According to r²SCAN, trigonal Co1 Ge2 Na1 O6 (P3̄1m) has an E_form of -1.8 eV per atom.
At the r²SCAN level, L12 Mn₃Ir shows an E_form of -0.4 eV per atom.
At the optB88-vdW level, calcite-type gallium borate (R3̄c) shows an E_form of -2.3 eV per atom.
Experimentally, NbN (phase not stated) has a formation enthalpy of -56.2 kcal/mol (298 K). At the GGA-PBEsol level, NbN (P-62m) shows an E_form of -1.3 eV per atom.
According to HSE06, orthorhombic N4 Ti1 V1 W2 (Amm2) has an E_form of -1.0 eV per atom.
According to r²SCAN, hexagonal C2 Cr1 Sc1 (P6₃/mmc) has an E_form of -0.4 eV per atom.
According to optB88-vdW, K3B6O10Br (R3m) has an E_form of -2.5 eV per atom.
According to r²SCAN, orthorhombic Ba1 Mn3 S4 (Cmc2₁) has an E_form of -1.4 eV per atom.
At the r2SCAN+rVV10 level, rhombohedral K1 Pa3 S8 Tl2 (R3m) shows an E_form of -1.5 eV per atom.
According to r2SCAN+U, elpasolite Cs₂KCeF₆ has an E_form of -3.5 eV per atom.
According to r²SCAN, FeNi15Sb4 (P21/m) has an E_form of -0.1 eV per atom.
According to GGA-PBEsol, tetragonal B1 Cu2 Ga1 Te4 (I4̄) has an E_form of 0.0 eV per atom.